crystal; space group; method; result
Cs2AcLaSeS3; Pm; SCAN+rVV10; "cell volume V 274.3 Å³; number of formula units Z 1"
tetragonal tin ditelluride (SnTe2); I4/mcm, no. 140; DFT-LDA; "unit cell volume 365.1 Å³; number of atoms in the cell 12"
rhombohedral Ga4AlBN6; R3, no. 146; DFT-LDA; "unit-cell volume (hexagonal axes) 359.9 Å³; number of atoms in the cell 36"
trigonal CdGe2SnTe5; P3m1, no. 156; rev-vdW-DF2; "conventional cell volume (9 atoms) 258.4 Å³; volume per atom 28.71 Å³"
ScHf3N4; Cmmm; DFT (r2SCAN); "cell volume 184.1 Å³; number of atoms in the cell 16"
trigonal GeSi6C; P3m1, no. 156; GFN1-xTB (tight binding); cell volume V (Z = 1) 156.6 Å³
monoclinic Na3InO3; P21/c, no. 14; DFT (r2SCAN); "cell volume 418.6 Å³; number of atoms in the cell 28"
SnMoO5; Pm; DFT (PBE); "unit cell volume 97.92 Å³; number of atoms in the cell 7"
tetragonal KAuTe2; P4/mbm, no. 127; hybrid DFT (HSE06); "volume of the conventional unit cell 278.4 Å³; number of formula units Z 2"
tetragonal ScV2Ga4; I4/mmm, no. 139; DFT (r2SCAN); "unit cell volume 214.2 Å³; number of formula units Z 2; volume per atom 15.30 Å³"
HfRh3; Pm-3m; DFT (PBE); unit cell volume (4 atoms) 61.78 Å³
La4Bi2PS; Imma; r2SCAN+rVV10; "volume of the conventional unit cell 995.5 Å³; number of atoms in the cell 32"